DFT results

Ag1 Zr7 (Fm-3m) / r²SCAN / CIELAB lightness 80 / color coordinate a* 5 / CIELAB b* (+ yellow, − blue) 4 / C* (CIELAB color) 7
Ir1 Mo1 Nb6 (Amm2) / r²SCAN / CIELAB lightness 84 / color coordinate a* 0.00 / CIELAB b* (+ yellow, − blue) 5 / C* (CIELAB color) 5
La5Sb3Br (P63/mcm) / r2SCAN+rVV10 / CIELAB lightness 61 / color coordinate a* -1 / CIELAB b* (+ yellow, − blue) -9 / C* (CIELAB color) 9
Ir1 Sr1 Zn1 (Imma) / r²SCAN / CIELAB lightness 80 / color coordinate a* -1 / CIELAB b* (+ yellow, − blue) 11 / C* (CIELAB color) 11